DFT results

La3Pd4Se (P4/mmm)
functional: r²SCAN
conventional cell volume (Z = 1): 189.9 Å³